Computed values

* tetragonal ZrTiC2 (P4/mmm): MS2 (remark: doubtful: it includes the strain energy of another functional's geometry) energy of mixing from ZrC and TiC in the Fm-3m structure 104.0 meV/atom